Crystal; Space group; Method; Result
AgAu4ZnAl2; R-3m, No. 166; r²SCAN; "states at the Fermi level per eV per atom of its element (Ag 4d) 0.046; states at the Fermi level per eV per atom of its element (Au 5d) 0.063; states at the Fermi level per eV per atom of its element (Zn 3d) 0.006; states at the Fermi level per eV per atom of its element (Al 3p) 0.32"
ordered ScTe0.25Se0.75; Pmmm, No. 47; r²SCAN; "states at the Fermi level per eV per atom of its element (Sc 3d) 1.07; states at the Fermi level per eV per atom of its element (Te 5s) 0.006; states at the Fermi level per eV per atom of its element (Te 5p) 0.064; states at the Fermi level per eV per atom of its element (Se 4p) 0.064"
CsAg2IrCl8; P-1; r²SCAN+rVV10; "states at the Fermi level per eV per atom of its element (Ag 4d) 0.56; states at the Fermi level per eV per atom of its element (Ir 5d) 1.17; states at the Fermi level per eV per atom of its element (Cl 3p) 0.31"
YScAl4; F-43m, No. 216; r²SCAN; "states at the Fermi level per eV per atom of its element (Y 4d) 0.98; states at the Fermi level per eV per atom of its element (Sc 3d) 1.06; states at the Fermi level per eV per atom of its element (Al 3p) 0.26"
Ba2Pt2In3; C2/m, No. 12; r²SCAN; "states at the Fermi level per eV per atom of its element (Ba 5d) 0.53; states at the Fermi level per eV per atom of its element (Pt 5d) 0.26; states at the Fermi level per eV per atom of its element (In 5s) 0.051; states at the Fermi level per eV per atom of its element (In 5p) 0.56"
YbCu2Ge2; I4/mmm, No. 139; r²SCAN; "states at the Fermi level per eV per atom of its element (Yb 5d) 0.29; states at the Fermi level per eV per atom of its element (Yb 4f) 1.12; states at the Fermi level per eV per atom of its element (Cu 3d) 0.11; states at the Fermi level per eV per atom of its element (Ge 4s) 0.036; states at the Fermi level per eV per atom of its element (Ge 4p) 0.30"
Gd5Pt2In4; Pbam, No. 55; r²SCAN; "states at the Fermi level per eV per atom of its element (Gd 5d) 0.66; states at the Fermi level per eV per atom of its element (Gd 4f) 0.035; states at the Fermi level per eV per atom of its element (Pt 5d) 0.11; states at the Fermi level per eV per atom of its element (In 5s) 0.025; states at the Fermi level per eV per atom of its element (In 5p) 0.34"
HfNiZn; P-62m; r²SCAN; "states at the Fermi level per eV per atom of its element (Hf 5d) 0.92; states at the Fermi level per eV per atom of its element (Ni 3d) 0.39; states at the Fermi level per eV per atom of its element (Zn 3d) 0.015"
Ag4Al5; Cm, No. 8; r²SCAN; "states at the Fermi level per eV per atom of its element (Ag 4d) 0.061; states at the Fermi level per eV per atom of its element (Al 3p) 0.26"
Sc5Pt4In; P4/mmm, No. 123; r²SCAN; "states at the Fermi level per eV per atom of its element (Sc 3d) 0.58; states at the Fermi level per eV per atom of its element (Pt 5d) 0.24; states at the Fermi level per eV per atom of its element (In 5s) 0.029; states at the Fermi level per eV per atom of its element (In 5p) 0.32"
Sc4Pt5In; P4/mmm, No. 123; r²SCAN; "states at the Fermi level per eV per atom of its element (Sc 3d) 0.43; states at the Fermi level per eV per atom of its element (Pt 5d) 0.22; states at the Fermi level per eV per atom of its element (In 5s) 0.077; states at the Fermi level per eV per atom of its element (In 5p) 0.34"
Zr4Cr; I4/m, No. 87; r²SCAN; "states at the Fermi level per eV per atom of its element (Zr 4d) 1.16; states at the Fermi level per eV per atom of its element (Cr 3d) 0.52"
Ba2InHfO6; Fm-3m; r²SCAN; "states at the Fermi level per eV per atom of its element (Ba 5d) 0.034; states at the Fermi level per eV per atom of its element (In 5s) 0.001; states at the Fermi level per eV per atom of its element (In 5p) 0.016; states at the Fermi level per eV per atom of its element (Hf 5d) 0.017; states at the Fermi level per eV per atom of its element (O 2p) 0.88"
A-site-ordered perovskite BaLaCo2O6; -; r²SCAN+U; "states at the Fermi level per eV per atom of its element (Ba 5d) 0.002; states at the Fermi level per eV per atom of its element (La 5d) 0.004; states at the Fermi level per eV per atom of its element (La 4f) 0.003; states at the Fermi level per eV per atom of its element (Co 3d) 0.18; states at the Fermi level per eV per atom of its element (O 2p) 0.19"
YCo5Ga7; Imm2, No. 44; r²SCAN; "states at the Fermi level per eV per atom of its element (Y 4d) 0.39; states at the Fermi level per eV per atom of its element (Co 3d) 0.75; states at the Fermi level per eV per atom of its element (Ga 4s) 0.032; states at the Fermi level per eV per atom of its element (Ga 4p) 0.17"
SrFe4As12 skutterudite; -; r²SCAN; "states at the Fermi level per eV per atom of its element (Sr 4d) 0.040; states at the Fermi level per eV per atom of its element (Fe 3d) 0.24; states at the Fermi level per eV per atom of its element (As 4s) 0.004; states at the Fermi level per eV per atom of its element (As 4p) 0.043"